* Li2O2 (P-6m2): r2SCAN, harmonic, at constant volume harmonic heat capacity at 298 K by r2SCAN 72.8 J/(mol K); vs expt.: Li2O2 (P63/mmc): heat capacity = 70.67 J/(mol K) (298 K)